Computed values

Crystal; Symmetry; Method; Result
HfTaC₂; P4̄m2; DFT (PBEsol); "unit cell volume (4 atoms) 58.37 Å³; volume per atom 14.59 Å³"
TiV2Rh9; P-3m1; r2SCAN meta-GGA; unit cell volume (12 atoms) 163.1 Å³
Pt₂S₂SeTe; P1; optB88-vdW; "unit cell volume 128.2 Å³; number of atoms in the cell 6"
Ag₂Cu₃Zn; P4/mmm; DFT-LDA; "unit cell volume 77.81 Å³; number of atoms in the cell 6"